Computed values

formula; space group; theory; result
GaCsSe2; C2/c; the study of doping limits (r2SCAN, against HSE06's band edges); p-type doping limit above the valence-band top -0.19 eV
Y2RbAsTe2; P63/mmc; the study of doping limits (r2SCAN+rVV10, against HSE06's band edges); "p-type doping limit above the valence-band top -0.15 eV; n-type doping limit below the conduction-band bottom -1.16 eV"
Cd5Te4Se; I-4; the study of doping limits (r2SCAN+rVV10, against HSE06's band edges); "p-type doping limit above the valence-band top -0.17 eV; n-type doping limit below the conduction-band bottom -0.401 eV"